{"formula": "CaY2O4", "sg": "Cmcm, #63", "xc": "DFT (r2SCAN)", "unit-cell edge length a [Å]": 3.299, "lattice constant b [Å]": 10.99, "lattice constant c [Å]": 10.88, "calculated density [g/cm3]": 4.744, "mean nearest-neighbour (NN) spacing [Å]": 2.251, "average distance d_avg from Ca to the 2 nearest atoms [Å]": 2.293}
{"formula": "TiO2(B)", "sg": "C2/m", "case": "interstitial O", "xc": "DD-RSH-CAM", "ε(3+/2+) − Ev [eV]": 1.43, "Ec − ε(3+/2+) [eV]": 4.05, "ε(2+/+) − Ev [eV]": 2.07, "Ec − ε(2+/+) [eV]": 3.40, "ε(+/0) − Ev [eV]": 2.65, "Ec − ε(+/0) [eV]": 2.83}
{"formula": "CrNi6Ir", "sg": "I4/mmm, #139", "xc": "DFT (r2SCAN)", "electric field gradient Vzz at Cr [×10²¹ V/m²]": 1.71, "ηQ(Cr)": 0.00, "Cr quadrupolar coupling constant CQ (absolute value) [MHz]": 6.19, "highest zero-field quadrupole resonance frequency of the Cr nuclei [MHz]": 3.10}
{"formula": "Cs2RbEuCl6", "sg": "R-3m, #166", "xc": "r2SCAN+rVV10 shifted to the HSE06 gap", "computed absorption threshold measured from the band-gap energy [eV]": 0.07, "absorption threshold for vertical transitions at α = 10 μm⁻¹ [eV]": 4.47, "direct contribution to the absorption coefficient at 589 nm [per μm]": 0.00, "η_max of an ideal 0.5 μm thick solar cell (direct transitions only) [%]": 5.5}
{"formula": "Ba2Pd6AgSb", "sg": "C2/m, #12", "xc": "DFT (r2SCAN)", "E_f [eV/atom]": -0.52}
{"formula": "(101)-oriented Sr2Pt4Ga3Al surface", "sg": "P-4m2, #115", "case": "terminated by 2 Sr over PtAl and, on the other side, terminated by PtGa over PtGa and PtGa", "xc": "DFT (r2SCAN)", "average surface energy [J/m²]": 1.10, "mean direction-averaged surface stress (tensile positive) [N/m]": 0.8}
{"formula": "GaAl2C", "sg": "P63/mmc", "xc": "DFT (r2SCAN)", "average volume per atom [Å^3/atom]": 13.3}
{"formula": "Ru/diamond(100) interface", "xc": "r2SCAN with HSE06 band edges", "remark": "this method failed its lab check", "φBn [eV]": 4.36, "φBp [eV]": 0.94}